Compound; Symmetry; System; Theory; ΔHf [eV atom⁻¹]
KNaWCl6; P-31c; -; r2SCAN+U+rVV10; -1.5
Bi2Ba2OSe4; P2_12_12_1; -; DFT-r2SCAN; -1.5
V4Ba5O15; P-3m1; -; DFT-r2SCAN; -2.9
MoAs2S; P-1; -; DFT-r2SCAN; -0.4
TaGaPtO6; P4_2nm; -; DFT-r2SCAN; -2.0
AlDyCO; P6_3mc; -; r2SCAN+rVV10; -1.9
UBa2Tl3Se6; C2/m; -; r2SCAN+rVV10; -1.4
AsSeCl; P21/m; sheet, 1 layer; rev-vdW-DF2; -0.4